DFT results

orthorhombic Al3YN4 in Pmn2_1, no. 31 was studied in r²SCAN, where its magnetic moment equals 0.00 μB per atom.

triclinic LaBrClI in P-1, no. 2 was studied in PET-OMat-S (machine-learned potential), where its volume equals 32.9 Å³ per atom.